Calculated properties

formula; space group; system; theory; remark; result
BaPdCl4; No. 60; -; r²SCAN+rVV10; -; "E_above_hull 16 meV per atom; cohesive energy 3.84 eV atom⁻¹; calculated density 4.02 g/cc"
Mg2Pd3In2; No. 166; -; r²SCAN; -; "average net Bader charge per Mg atom 1.53 e; average net Bader charge per Pd atom -1.29 e; average net Bader charge per In atom 0.41 e"
ZnMnCr4Te8; No. 216; calculated at 600 K; r²SCAN+rVV10; -; "median mean free path (MFP) of heat-conducting phonons 56 nm; median heat-carrier speed 1.9 km/s; median phonon scattering time for heat-carrying modes 28 ps"
johachidolite CaAlB3O7; -; calculated at 600 K; r²SCAN; -; "percentage ratio of third-order to harmonic forces under classical thermal sampling 15; percent 4-phonon contribution to τ⁻¹ of heat-carrying phonons 15; coherences' conductivity κ_C as a percentage of total lattice thermal conductivity 23"
CsYbTe4; P4/nbm; -; r²SCAN+rVV10; -; "principal component of the electric field gradient at the cesium site -6.97 ×10²¹ V/m²; EFG asymmetry parameter η at the Cs site 0.00; magnitude of e²qQ/h at the Cs site 0.578 MHz; highest ν_NQR(Cs) 0.124 MHz; principal component of the electric field gradient at the tellurium site 65.4 ×10²¹ V/m²; EFG asymmetry parameter η at the Te site 0.54"
GeSeBr2; Pnna; -; r²SCAN+rVV10; -; "per-atom electron population of the occupied Ge(4s) states 1.2; occupied Ge 4s band centre relative to the VBM -9.51 eV; per-atom electron population of the occupied Ge(4p) states 2.1; per-atom electron population of the occupied Se(4p) states 4.3; occupied Se 4p band centre relative to the VBM -1.90 eV; per-atom electron population of the occupied Br(4p) states 5.2"
AgCrSnS4; No. 74; -; r²SCAN + spin-orbit coupling; -; "MAE/V 0.021 MJ/m³; E_MCA 0.019 meV per magnetic atom"
CaPO3; P21/c; -; r²SCAN; -; "elastic modulus c44 16.9 GPa; elastic modulus c55 34.7 GPa; elastic modulus c66 19.3 GPa; elastic modulus c15 0.4 GPa; elastic modulus c25 -3.5 GPa; elastic modulus c35 -6.1 GPa"
Mg3Cu2Ga9; No. 71; -; r²SCAN; -; ρλ along the worst axis 17.6 ×10⁻¹⁶ Ω m²
VMo2Pd8; C2/m; -; r²SCAN; -; "principal component of the electric field gradient at the vanadium site 1.38 ×10²¹ V/m²; EFG asymmetry parameter η at the V site 0.70; magnitude of e²qQ/h at the V site 1.74 MHz; highest ν_NQR(V) 0.353 MHz; principal component of the electric field gradient at the molybdenum site 1.41 ×10²¹ V/m²; EFG asymmetry parameter η at the Mo site 0.16"
Ba3Mo2O8 (310); No. 15; -; r²SCAN; -; surface energy σ 0.56 J/m^2
AcInTe2; R-3m; -; r²SCAN+rVV10; -; electron band mass 0.52 m_0
Ag2ZnF8; No. 124; -; r²SCAN; -; "E_above_hull 28 meV per atom; cohesive energy 2.83 eV atom⁻¹; calculated density 4.89 g/cc"
YBi15Ti12O48; No. 1; -; r²SCAN; -; valence-band separation E_v1 − E_v2 0.02 eV
BaZnSiO4; P63; (11-21) surface; r²SCAN; perhaps lowered by a distortion; surface energy σ 1.13 J/m^2
Li4RuPdGa2; P-4m2; -; r²SCAN; -; "lightness in the CIE L*a*b* color space 84; CIELAB red-green coordinate a* 2; yellowness (b*) 4; CIELAB chroma C* 5"
PrCd(110) [Pm-3m] on top of ZnSe(110) [F-43m]; -; -; r²SCAN+rVV10 with HSE06 band edges; "this method failed a lab check: a barrier's change between two metals on one substrate; 4f levels left out"; "Schottky barrier height for electrons 0.534 eV; Schottky barrier height for holes 1.81 eV"
Cu2CdSnTe2S2; No. 42; -; r²SCAN+rVV10; -; "Cu-projected ⟨ω_ph⟩ 113 cm⁻¹; Cd-projected ⟨ω_ph⟩ 95 cm⁻¹; Sn-projected ⟨ω_ph⟩ 134 cm⁻¹; Te-projected ⟨ω_ph⟩ 117 cm⁻¹; S-projected ⟨ω_ph⟩ 241 cm⁻¹"
CuAuGa2O4; No. 187; hydrogen at an interstitial site, growth conditions giving the lowest defect formation energy; r²SCAN with HSE06 band edges; -; defect formation enthalpy with the Fermi energy at midgap 1.81 eV
Sr8Pd3Ag2; No. 65; -; r²SCAN; -; "per-atom electron population of the occupied Pd(4d) states 9.7; occupied Pd 4d band centre relative to E_F -2.77 eV; per-atom electron population of the occupied Ag(4d) states 9.9; occupied Ag 4d band centre relative to E_F -5.14 eV"
C4H6DyFO6; C2/m; -; r²SCAN+rVV10; 4f levels left out; "E_above_hull 127 meV per atom; calculated density 3.27 g/cc"
Y3Mg3Pt2Ag; P-62m; -; r²SCAN; -; "reflectance at a wavelength of 450 nm 53 %; reflectance at a wavelength of 550 nm 60 %; reflectance at a wavelength of 633 nm 60 %; reflectance at a wavelength of 650 nm 58 %"
HfO2 (hafnium oxide); -; slab model of the (110) surface, ~11 Å thick, outermost O replaced by Se; r²SCAN; -; work function 3.90 eV
HfIrIn5; No. 123; -; PBEsol; -; V/N 21.3 Å³/atom
CsAuThTe3; No. 63; -; r²SCAN+rVV10; -; electron band mass 1.20 m_0
Ag2Zn3F8; No. 12; holes; r²SCAN + spin-orbit coupling; The holes are so heavy that they may hop rather than move in bands, which the calculation assumes; "maximum power factor per unit relaxation time (PF/τ) at 300 K 15 ×10¹⁰ W/(m K² s); maximum power factor per unit relaxation time (PF/τ) at 600 K 14 ×10¹⁰ W/(m K² s); maximum power factor per unit relaxation time (PF/τ) at 900 K 13 ×10¹⁰ W/(m K² s)"
MgPd5Si; No. 123; -; r²SCAN; -; "per-atom electron population of the occupied Pd(4d) states 9.4; occupied Pd 4d band centre relative to E_F -2.73 eV; per-atom electron population of the occupied Si(3p) states 2.6; occupied Si 3p band centre relative to E_F -4.16 eV"
calcium metaborate-I; -; -; HSE06; -; calculated smallest direct band-gap energy E_g,dir 7.29 eV
V3Rh3Pd2; No. 47; -; r²SCAN; -; "V–Rh nearest-neighbor distance 2.63 Å; V–Pd nearest-neighbor distance 2.68 Å; Rh–Pd nearest-neighbor distance 2.70 Å"
HgIn2Te4 (100); No. 112; -; r²SCAN+rVV10; -; surface energy σ 0.41 J/m^2
MgAu (111); No. 131; -; r²SCAN; -; work function 3.95 eV
Hf6BBi2; No. 189; -; r²SCAN; -; DOS at the Fermi level (SOC included) 0.30 per eV per atom